Simulation summary

r²SCAN gives HfNiBi (space group Pmma) a net moment per formula unit of 0.00 μB.

GGA-PBE gives Al3PdRe6 (space group P4/mmm, No. 123) a net magnetic moment of 0.00 μB/formula unit.

r²SCAN gives Ga3ThN (space group P4/nmm, No. 129) a total magnetic moment of 0.00 μB/formula unit.

r²SCAN gives TiH (space group Cccm) (remark: the magnetic order is undecided) a magnetic moment of 0.13 μB per formula unit.

r2SCAN+rVV10 predicts that Mg4ZnSe5 (space group R3m) has a net moment per formula unit of 0.00 μB.

r2SCAN+rVV10 predicts that Bi2AlIn (space group I-42d, No. 122) has a total spin moment per formula unit of 0.00 μB.

HSE06+D3 predicts that GaCuO2 (space group I-42d, No. 122) has a net moment per formula unit of 0.00 μB.

SCAN predicts that Al2Mn3Si3O12 (space group Ia-3d, No. 230) (remark: in its own antiferromagnetic order) has a net moment m per formula unit of 0.00 μB.

LDA gives Ni3In2Sb (space group Immm) a magnetic moment of 0.00 μB per formula unit.

r²SCAN gives MnZnCr3AlSe8 (space group R3m) (remark: another spin order may be lower) a total magnetic moment per formula unit of 14.0 μB.

r²SCAN predicts that Cs2NaAl3F12 (space group R-3m) has a total magnetic moment of 0.00 μB per formula unit.

r2SCANh predicts that Bi6LuLa17O36 (space group P1, No. 1) has a net magnetic moment of 0.00 μB per formula unit.

GGA-PBEsol predicts that AlTc2 (space group I4/mmm, No. 139) has a net moment m per formula unit of 0.00 μB.

r2SCAN+rVV10 gives BaSrPtGa (space group R3m) a magnetic moment of 0.18 μB/formula unit.

GGA-PBEsol predicts that Zn4Mn (space group Im-3m, No. 229) (remark: not the ground state; doubtful) has a total spin moment of 0.00 μB per formula unit.

r2SCAN+rVV10 predicts that KLiWO4 (space group P63) has a total magnetic moment per formula unit of 0.00 μB.

r²SCAN gives Cu2Pt5Mn3 (space group P4/m, No. 83) a total magnetic moment of 0.00 μB per formula unit.

r²SCAN gives Ca5TiSn4B10O30 (space group P-1, No. 2) a total magnetic moment of 0.00 μB per formula unit.

r²SCAN predicts that Ni2CuTeO6 (space group P1, No. 1) (remark: the magnetic order is undecided) has a net moment m per formula unit of 0.00 μB.

r²SCAN gives CdHgPt2 (space group P4/mmm, No. 123) a total magnetic moment per formula unit of 0.00 μB.

r2SCAN+rVV10 predicts that V2AgSe4 (space group P3m1, No. 156) has a total magnetic moment of 0.00 μB per formula unit.

r2SCAN+U gives MoTl3F7 (space group Cm, No. 8) a total spin moment of 2.00 μB per formula unit.

GGA-PBEsol gives MnSr2N2O8 (space group C2/m, No. 12) (remark: doubtful: two programs disagree under PBEsol; another spin order may be lower) a net moment per formula unit of 5.00 μB.

r²SCAN predicts that MnCsO4 (space group Pnma, No. 62) has a magnetic moment of 0.00 μB/formula unit.

r2SCAN+rVV10 predicts that Th2CuN3 (space group Immm, No. 71) has a total magnetic moment of 0.00 μB per formula unit.

WC gives Rh3O4 (space group Fd-3m, No. 227) a magnetic moment of 0.00 μB per formula unit.

r2SCAN+rVV10 predicts that SbAs (space group Fm-3m, No. 225) has a total spin moment per formula unit of 0.00 μB.

GAM gives Ni4CuCo3 (space group P2/m, No. 10) (remark: another spin order may be lower) a total spin moment of 7.96 μB per formula unit.

r2SCAN+rVV10 predicts that Na6ZnS4 (space group P63mc) has a total magnetic moment of 0.00 μB/formula unit.

GGA-PBEsol gives CaLiC2N (space group Cm, No. 8) a net magnetic moment of 0.00 μB per formula unit.

r²SCAN gives RuMnBaNaO6 (space group F-43m, No. 216) a total spin moment per formula unit of 0.07 μB.

r²SCAN gives ScSbO4 (space group I-4m2, No. 119) a net moment m per formula unit of 0.00 μB.